DFT results

[r2SCAN with the coupling to phonons] Zr2TcCd in P4/mmm: Sommerfeld coefficient γ in r2SCAN = 15.81 mJ/(mol K²)
[r2SCAN with the coupling to phonons] Li3Tl in Fm-3m: Sommerfeld coefficient γ in r2SCAN = 5.58 mJ/(mol K²)